Sn2CGe (P-4m2, tetragonal) was studied in PET-OMAD-S (machine-learned potential), where its volume of the unit cell (Z = 1) equals 86.51 Å³.
BaVO2N (Cmc21) was studied in PBE, where its unit cell volume equals 346.0 Å³ and its number of atoms in the cell equals 20.
Within r2SCAN+D4, chloromagnesite (MgCl2) is found to have a cell volume (hexagonal axes) of 199.7 Å³ and a number of formula units Z of 3.
Co5Li4O10 (R-3m, rhombohedral) was studied in r2SCAN+U, where its unit cell volume (hexagonal axes, 114 atoms) equals 950.8 Å³ and its volume per atom equals 8.340 Å³.
Within HSE06, Ti6PdPt (Pm-3) is found to have a unit cell volume of 126.4 Å³, a number of atoms in the cell of 8 and a volume per atom of 15.80 Å³.
Within PET-OMat-S+D3(BJ) (machine-learned potential), trigonal Se (P3121, trigonal) (remark: doubtful: it relaxed to a cell whose proportions differ from the given one's by over 8%) is found to have a volume of the unit cell (3 atoms) of 75.90 Å³.
Within PBE, HfTiSe4 (Imma, orthorhombic) is found to have a unit cell volume of 583.2 Å³ and a number of formula units Z of 4.
C15H13ClO5 (P-1, triclinic) was studied in r2SCAN+rVV10, where its unit cell volume (68 atoms) equals 655.5 Å³.
Ga5AlP6 (Cm) was studied in PET-MAD-S 1.6 (machine-learned potential), where its unit-cell volume equals 486.6 Å³, its number of formula units Z equals 2 and its volume per atom equals 20.27 Å³.
Au4Rb3Cs (R-3m, rhombohedral) was studied in r²SCAN, where its unit cell volume (hexagonal axes) equals 1045 Å³ and its number of formula units Z equals 3.
Within PBEsol, cubic CsPbBr3 (Pm-3m) is found to have a volume of the unit cell (Z = 1) of 203.1 Å³.
Within BLYP, Cu3KS2 (C2/m, monoclinic) (remark: it relaxed far from the starting structure) is found to have a conventional cell volume of 494.6 Å³, a number of atoms in the cell of 24 and a volume per atom of 20.61 Å³.
Within MACE-MPA-0 (machine-learned potential), ZnMgO2 (Cmmm, orthorhombic) is found to have a volume of the conventional unit cell of 205.0 Å³ and a number of formula units Z of 4.
Within SevenNet-0 (machine-learned potential), Be2CdZnTe4 (P3m1) is found to have a cell volume V of 220.3 Å³ and a number of formula units Z of 1.
Ca2Nb2O7 (P21) was studied in r²SCAN, where its unit cell volume equals 559.6 Å³ and its number of atoms in the cell equals 44.
Within N12, tetragonal SnSrO3 (I4/mcm, tetragonal) is found to have a unit cell volume of 262.1 Å³ and a number of formula units Z of 4.
In4AsN3 (Pm-3m, cubic) was studied in SevenNet-0 (machine-learned potential), where its unit cell volume (8 atoms) equals 134.2 Å³.
Zn2S3 (C2221, orthorhombic) was studied in r2SCAN+rVV10, where its volume of the conventional unit cell equals 859.2 Å³ and its number of formula units Z equals 8.
Within HSE06, FeSi-type RuGe is found to have a conventional cell volume of 112.2 Å³ and a number of formula units Z of 4.
SnCa3Se4 (P4/mmm, tetragonal) was studied in CHGNet 0.3.0 (machine-learned potential), where its volume of the conventional unit cell (Z = 1) equals 216.3 Å³.
FeRhO3 (Pnma, orthorhombic) was studied in PBE+U, where its unit cell volume (Z = 4) equals 205.8 Å³.
Pt (Fm-3m) was studied in PBEsol, where its unit cell volume (4 atoms) equals 60.14 Å³.
CsMnSb (P4/nmm) was studied in r2SCAN+rVV10, where its unit-cell volume equals 199.1 Å³, its number of atoms in the cell equals 6 and its volume per atom equals 33.18 Å³.
Ni2Zr3Hf (Fmm2, orthorhombic) was studied in r²SCAN, where its unit-cell volume equals 435.6 Å³, its number of formula units Z equals 4 and its volume per atom equals 18.15 Å³.